Calculated properties

Calculations on CaSbBO5 (C2/c) with DFT-r2SCAN yield a total magnetic moment of 0.00 μB per formula unit.

Calculations on Ir2Ta (Cmmm, No. 65) with DFT-r2SCAN yield a net magnetic moment of 0.00 μB/formula unit.

With DFT-r2SCAN, we obtain for Ge2O7Pb2Tl2 (P-3m1, No. 164) a magnetic moment per formula unit of 0.00 μB.

With DFT-r2SCAN, we obtain for AlGe2Mn2 (Cmmm, No. 65) a total magnetization per formula unit of 0.00 Bohr magnetons.

Calculations on FeNi (P4mm, No. 99) with RPBE (remark: another spin order may be lower) yield a total magnetic moment of 3.26 μB per formula unit.

Calculations on GdVO4 (I41/amd) with DFT-PBEsol (remark: other calculations of this phase find no net moment) yield a magnetic moment of 7.00 μB/formula unit.

With PBE0, we obtain for Ca3La2Ag3InF18 (P3) a total moment μ_tot of 0.00 μB per formula unit.

With r2SCAN+U+rVV10, we obtain for Br8K3MnNa3 (R-3m, No. 166) a net magnetic moment of 0.00 μB/formula unit.